Computed values

r²SCAN+rVV10 predicts that triclinic C15H9BF2O3 (No. 2) has an electron effective mass of 7.60 m_e.

SG4 predicts that triclinic C20H10N4O2 (No. 2) (under an applied pressure of 2 GPa) has an electron effective mass of 1.59 m_e.

r²SCAN+rVV10 gives BaGa2ZrCl8 (P2/m) an electron effective mass of 3.90 m_e.

r2SCAN predicts that monoclinic Sc3NpS6 (No. 11) has an electron effective mass of 0.78 m_e.

r²SCAN+rVV10 gives monoclinic C8H20N2O2S (No. 15) an electron effective mass of 1.50 m_e.

r²SCAN+rVV10 gives monoclinic AgGaTe3 (No. 15) an electron effective mass of 0.41 m_e.

r²SCAN+D3(BJ)-ATM predicts that monoclinic ordered Mg0.25Cd0.25Hg0.5S (No. 6) has an electron effective mass of 0.14 m_e.

r2SCAN predicts that AcBi2O4At (P4/mmm) has an electron effective mass of 0.18 m_e.